Computed values

SiB in P63/mmc / time-dependent r2SCAN / energy of the dominant peak in the electron energy-loss spectrum from time-dependent DFT 21.0 eV